DFT results

Y2Mn3Ni (R-3m) (double counting: fixed, bands: pbesol, kelvin: 600) was studied in PBEsol+DMFT at 600 K with a fixed double counting, where its proportion of states on the magnetic ions at the poorer edge of the DMFT band gap, defined as 0 if the gap is absent or set by a broad band equals 0.00 % and its electronic heat capacity coefficient by DMFT equals 28.8 mJ/(mol K²).

Within PBEsol+DMFT at 600 K with a fixed double counting, GaCoMg (#74) is found to have a proportion of states on the magnetic ions at the poorer edge of the DMFT band gap, defined as 0 if the gap is absent or set by a broad band of 0.00 % and an electronic heat capacity coefficient by DMFT of 20.04 mJ/(mol K²).

Sr2NiCu (P63/mmc) was studied in PBEsol+DMFT at 600 K with a fixed double counting, where its proportion of states on the magnetic ions at the poorer edge of the DMFT band gap, defined as 0 if the gap is absent or set by a broad band equals 0.00 % and its electronic heat capacity coefficient by DMFT equals 8.8 mJ/(mol K²).

Within r2SCAN+DMFT at 600 K with a fixed double counting, Sn3NiY (#57) is found to have a proportion of states on the magnetic ions at the poorer edge of the DMFT band gap, defined as 0 if the gap is absent or set by a broad band of 0.00 % and an electronic heat capacity coefficient by DMFT of 5.25 mJ/(mol K²).

InTi6Sb (#38) (double counting: fixed, bands: r2scan, kelvin: 600) was studied in r2SCAN+DMFT at 600 K with a fixed double counting, where its proportion of states on the magnetic ions at the poorer edge of the DMFT band gap, defined as 0 if the gap is absent or set by a broad band equals 0.00 % and its electronic heat capacity coefficient by DMFT equals 21.04 mJ/(mol K²).

Within r2SCAN+DMFT at 600 K with a fixed double counting, Zn5Fe7Ti6 (#164) (double counting: fixed, bands: r2scan, kelvin: 600) is found to have a proportion of states on the magnetic ions at the poorer edge of the DMFT band gap, defined as 0 if the gap is absent or set by a broad band of 0.00 % and an electronic heat capacity coefficient by DMFT of 122 mJ/(mol K²).

GdNiSi2 (Cmcm) was studied in r2SCAN+DMFT at 600 K with a fixed double counting, where its proportion of states on the magnetic ions at the poorer edge of the DMFT band gap, defined as 0 if the gap is absent or set by a broad band equals 0.00 % and its electronic heat capacity coefficient by DMFT equals 3.80 mJ/(mol K²).

Ni4Cr3V9 (#123) was studied in PBEsol+DMFT at 600 K with a fixed double counting, where its proportion of states on the magnetic ions at the poorer edge of the DMFT band gap, defined as 0 if the gap is absent or set by a broad band equals 0.00 % and its electronic heat capacity coefficient by DMFT equals 110 mJ/(mol K²).

Within r2SCAN+DMFT at 600 K with a fixed double counting, Fe4VTi3Sb4 (#215) (double counting: fixed, bands: r2scan, kelvin: 600) is found to have a proportion of states on the magnetic ions at the poorer edge of the DMFT band gap, defined as 0 if the gap is absent or set by a broad band of 0.00 % and an electronic heat capacity coefficient by DMFT of 103 mJ/(mol K²).

Within PBEsol+DMFT at 600 K with a fixed double counting, Sn2CoTb (#11) (remark: 4f levels left out) is found to have a proportion of states on the magnetic ions at the poorer edge of the DMFT band gap, defined as 0 if the gap is absent or set by a broad band of 0.00 % and an electronic heat capacity coefficient by DMFT of 6.96 mJ/(mol K²).

Within r2SCAN+DMFT at 600 K with a fixed double counting, ZnTi4Si7 (#119) is found to have a proportion of states on the magnetic ions at the poorer edge of the DMFT band gap, defined as 0 if the gap is absent or set by a broad band of 0.00 % and an electronic heat capacity coefficient by DMFT of 11 mJ/(mol K²).

Within PBEsol+DMFT at 600 K with a fixed double counting, MgCoNi (Amm2) is found to have a proportion of states on the magnetic ions at the poorer edge of the DMFT band gap, defined as 0 if the gap is absent or set by a broad band of 0.00 % and an electronic heat capacity coefficient by DMFT of 21.3 mJ/(mol K²).

Within r2SCAN+DMFT at 600 K with a fixed double counting, BeCo2Ti (#166) is found to have a proportion of states on the magnetic ions at the poorer edge of the DMFT band gap, defined as 0 if the gap is absent or set by a broad band of 0.00 % and an electronic heat capacity coefficient by DMFT of 10.8 mJ/(mol K²).

C15b Ni5Zr was studied in PBEsol+DMFT at 600 K with a fixed double counting, where its proportion of states on the magnetic ions at the poorer edge of the DMFT band gap, defined as 0 if the gap is absent or set by a broad band equals 0.00 % and its electronic heat capacity coefficient by DMFT equals 32.4 mJ/(mol K²). In experiments on Ni5Zr (F-43m), the Sommerfeld coefficient is 34.5 mJ/(mol K²) (AuBe5 type).

Be4Ni3Co (#146) was studied in r2SCAN+DMFT at 600 K with a fixed double counting, where its proportion of states on the magnetic ions at the poorer edge of the DMFT band gap, defined as 0 if the gap is absent or set by a broad band equals 0.00 % and its electronic heat capacity coefficient by DMFT equals 9.6 mJ/(mol K²).

Na4CuHgO3 (P4/mmm) (double counting: following, bands: pbesol, kelvin: 600) was studied in PBEsol+DMFT at 600 K, where its proportion of states on the magnetic ions at the poorer edge of the DMFT band gap, defined as 0 if the gap is absent or set by a broad band equals 0.00 % and its electronic heat capacity coefficient by DMFT equals 6.3 mJ/(mol K²).

Within PBEsol+DMFT at 600 K with a fixed double counting, NbTi8 (#12) (double counting: fixed, bands: pbesol, kelvin: 600) is found to have a proportion of states on the magnetic ions at the poorer edge of the DMFT band gap, defined as 0 if the gap is absent or set by a broad band of 0.00 % and an electronic heat capacity coefficient by DMFT of 32.58 mJ/(mol K²).

Within r2SCAN+DMFT at 600 K with a fixed double counting, Ti10Sc8N21 (#8) (double counting: fixed, bands: r2scan, kelvin: 600) is found to have a proportion of states on the magnetic ions at the poorer edge of the DMFT band gap, defined as 0 if the gap is absent or set by a broad band of 0.00 % and an electronic heat capacity coefficient by DMFT of 8 mJ/(mol K²).

Within PBEsol+DMFT at 600 K with a fixed double counting, Sn2RhCo3Ti2 (#224) (double counting: fixed, bands: pbesol, kelvin: 600) is found to have a proportion of states on the magnetic ions at the poorer edge of the DMFT band gap, defined as 0 if the gap is absent or set by a broad band of 0.00 % and an electronic heat capacity coefficient by DMFT of 55.2 mJ/(mol K²).

NdNiAl4 (Cmcm) was studied in r2SCAN+DMFT at 600 K with a fixed double counting (remark: 4f levels left out), where its proportion of states on the magnetic ions at the poorer edge of the DMFT band gap, defined as 0 if the gap is absent or set by a broad band equals 0.00 % and its electronic heat capacity coefficient by DMFT equals 3.96 mJ/(mol K²).

HfTiZnN (Cmcm) (double counting: fixed, bands: r2scan, kelvin: 600) was studied in r2SCAN+DMFT at 600 K with a fixed double counting, where its proportion of states on the magnetic ions at the poorer edge of the DMFT band gap, defined as 0 if the gap is absent or set by a broad band equals 0.00 % and its electronic heat capacity coefficient by DMFT equals 4.92 mJ/(mol K²).

Within PBEsol+DMFT at 600 K with a fixed double counting, V3GeH (#131) (double counting: fixed, bands: pbesol, kelvin: 600) is found to have a proportion of states on the magnetic ions at the poorer edge of the DMFT band gap, defined as 0 if the gap is absent or set by a broad band of 0.00 % and an electronic heat capacity coefficient by DMFT of 4.5 mJ/(mol K²).

Within PBEsol+DMFT at 600 K with a fixed double counting, V6InSn (Amm2) is found to have a proportion of states on the magnetic ions at the poorer edge of the DMFT band gap, defined as 0 if the gap is absent or set by a broad band of 0.00 % and an electronic heat capacity coefficient by DMFT of 37.6 mJ/(mol K²).

Within PBEsol+DMFT at 600 K with a fixed double counting, Co5Ti4Mg (#123) is found to have a proportion of states on the magnetic ions at the poorer edge of the DMFT band gap, defined as 0 if the gap is absent or set by a broad band of 0.00 % and an electronic heat capacity coefficient by DMFT of 42.2 mJ/(mol K²).

Within PBEsol+DMFT at 600 K with a fixed double counting, Ni2Pt3 (P4/m) (double counting: fixed, bands: pbesol, kelvin: 600) is found to have a proportion of states on the magnetic ions at the poorer edge of the DMFT band gap, defined as 0 if the gap is absent or set by a broad band of 0.00 % and an electronic heat capacity coefficient by DMFT of 31.5 mJ/(mol K²).

Within r2SCAN+DMFT at 600 K with a fixed double counting, NiCoCr3SiC (#216) (double counting: fixed, bands: r2scan, kelvin: 600) is found to have a proportion of states on the magnetic ions at the poorer edge of the DMFT band gap, defined as 0 if the gap is absent or set by a broad band of 0.00 % and an electronic heat capacity coefficient by DMFT of 43.4 mJ/(mol K²).

PdTiSi (#62) was studied in r2SCAN+DMFT at 600 K with a fixed double counting, where its proportion of states on the magnetic ions at the poorer edge of the DMFT band gap, defined as 0 if the gap is absent or set by a broad band equals 0.00 % and its electronic heat capacity coefficient by DMFT equals 0.81 mJ/(mol K²).

Cr2C (Pbcn) (double counting: fixed, bands: pbesol, kelvin: 600) was studied in PBEsol+DMFT at 600 K with a fixed double counting, where its proportion of states on the magnetic ions at the poorer edge of the DMFT band gap, defined as 0 if the gap is absent or set by a broad band equals 0.00 % and its electronic heat capacity coefficient by DMFT equals 7.08 mJ/(mol K²).

Within PBEsol+DMFT at 600 K with a fixed double counting, Ga4CoSc (#63) is found to have a proportion of states on the magnetic ions at the poorer edge of the DMFT band gap, defined as 0 if the gap is absent or set by a broad band of 0.00 % and an electronic heat capacity coefficient by DMFT of 6.18 mJ/(mol K²).

Within r2SCAN+DMFT at 600 K with a fixed double counting, FeLuB4 (#55) is found to have a proportion of states on the magnetic ions at the poorer edge of the DMFT band gap, defined as 0 if the gap is absent or set by a broad band of 0.00 % and an electronic heat capacity coefficient by DMFT of 4.08 mJ/(mol K²).

RuNi6La12 (#204) (double counting: fixed, bands: pbesol, kelvin: 600) was studied in PBEsol+DMFT at 600 K with a fixed double counting, where its proportion of states on the magnetic ions at the poorer edge of the DMFT band gap, defined as 0 if the gap is absent or set by a broad band equals 0.00 % and its electronic heat capacity coefficient by DMFT equals 34 mJ/(mol K²).

AlCoGe (#62) was studied in PBEsol+DMFT at 600 K with a fixed double counting, where its proportion of states on the magnetic ions at the poorer edge of the DMFT band gap, defined as 0 if the gap is absent or set by a broad band equals 0.00 % and its electronic heat capacity coefficient by DMFT equals 5.82 mJ/(mol K²).